Simulation summary

ZnGa$_2$Se$_4$ [P$\bar{4}$2m], substitutional Mg on the Ga site ($\mathrm{Mg_{Ga}}$), growth conditions most conducive to defect formation; r2SCAN with HSE06 band edges (remark: further charges may be stable); formation energy with Fermi level at valence band top (charge 0) 1.03 eV; formation energy with Fermi level at valence band top (charge -1) 1.53 eV
gamma-Y2Si2O7 [P21/c], Pr on Y's site, in the growth that favours it most; r2SCAN with HSE06 band edges; formation energy with Fermi level at valence band top (charge 0) 0.29 eV
SrZnO$_2$ [Pnma], vacant Sr site ($\mathrm{Va_{Sr}}$), growth conditions most conducive to defect formation; r2SCAN with HSE06 band edges; formation energy with Fermi level at valence band top (charge 0) 4.33 eV; formation energy with Fermi level at valence band top (charge -2) 5.20 eV
RhPSe [P2$_1$3], substitutional Br on the Se site ($\mathrm{Br_{Se}}$), growth conditions most conducive to defect formation; r2SCAN with HSE06 band edges (remark: further charges may be stable); formation energy with Fermi level at valence band top (charge +1) 0.82 eV; formation energy with Fermi level at valence band top (charge 0) 2.66 eV
Ga$_4$As$_3$P [P$\bar{4}$3m], As antisite on the Ga site ($\mathrm{As_{Ga}}$), growth conditions most conducive to defect formation; r2SCAN with HSE06 band edges (remark: further charges may be stable); formation energy with Fermi level at valence band top (charge +2) 0.50 eV; formation energy with Fermi level at valence band top (charge +1) 0.93 eV; formation energy with Fermi level at valence band top (charge 0) 1.75 eV
AlSnSbO$_6$ [P$\bar{3}$1c], substitutional Si on the Al site ($\mathrm{Si_{Al}}$), growth conditions most conducive to defect formation; r2SCAN with HSE06 band edges (remark: further charges may be stable); formation energy with Fermi level at valence band top (charge +1) -1.98 eV; formation energy with Fermi level at valence band top (charge 0) 1.56 eV
titanite (CaTiSiO$_5$) [C2/c], vacant Ca site ($\mathrm{Va_{Ca}}$), growth conditions most conducive to defect formation; r2SCAN with HSE06 band edges; formation energy with Fermi level at valence band top (charge +1) 2.67 eV; formation energy with Fermi level at valence band top (charge 0) 4.21 eV; formation energy with Fermi level at valence band top (charge -1) 5.09 eV; formation energy with Fermi level at valence band top (charge -2) 6.35 eV
Cd2Sn2SbP3 [C2], P vacancy, site 2b at 0 0.77 0.5, in the growth that favours it most; r2SCAN+rVV10 with HSE06 band edges (remark: further charges may be stable); formation energy with Fermi level at valence band top (charge 0) 1.06 eV; formation energy with Fermi level at valence band top (charge -1) 1.15 eV
cubic InP [F$\bar{4}$3m], substitutional Ba on the In site ($\mathrm{Ba_{In}}$), growth conditions most conducive to defect formation; r2SCAN+rVV10 with HSE06 band edges; formation energy with Fermi level at valence band top (charge +1) 2.56 eV; formation energy with Fermi level at valence band top (charge 0) 2.98 eV; formation energy with Fermi level at valence band top (charge -1) 3.78 eV
Cu$_3$POSe$_3$ [Cm], substitutional F on the Se site ($\mathrm{F_{Se}}$), 2a position (1.0, 0, 0.36), optimal growth conditions for forming this defect; r2SCAN with HSE06 band edges; formation energy with Fermi level at valence band top (charge +1) 1.21 eV; formation energy with Fermi level at valence band top (charge -1) 2.01 eV
MgB2C2 [Cmce], B vacancy, site 8f at 0 0.09 0.22, in the growth that favours it most; r2SCAN with HSE06 band edges (remark: further charges may be stable); formation energy with Fermi level at valence band top (charge +3) 1.78 eV; formation energy with Fermi level at valence band top (charge +2) 2.51 eV; formation energy with Fermi level at valence band top (charge +1) 3.52 eV; formation energy with Fermi level at valence band top (charge 0) 4.34 eV; formation energy with Fermi level at valence band top (charge -1) 5.28 eV; formation energy with Fermi level at valence band top (charge -2) 6.97 eV
BaAs2O6 [C2/c], interstitial H, in the growth that favours it most; r2SCAN with HSE06 band edges; formation energy with Fermi level at valence band top (charge +1) -2.15 eV; formation energy with Fermi level at valence band top (charge 0) 1.59 eV; formation energy with Fermi level at valence band top (charge -1) 4.63 eV